Calculated properties

According to DFT-r2SCAN, Na4PaO5 [I4/m] has a Na-site Vzz of 1.10 ×10²¹ V/m², an asymmetry parameter η of the Na EFG tensor of 0.03, a modulus of the sodium nuclear quadrupole coupling e²Qq/h of 2.76 MHz and a highest ν_NQR(Na) of 1.38 MHz.